DFT results

| Compound | Symmetry | Functional | Remark | Result |
|---|---|---|---|---|
| hexagonal FeGe | P6/mmm | PBEsol | other calculations of this phase find no net moment | total spin moment 1.28 μB per formula unit |
| Cr₂RuS₅ | P1̄ | r²SCAN+rVV10 | - | net moment 0.60 μB/formula unit |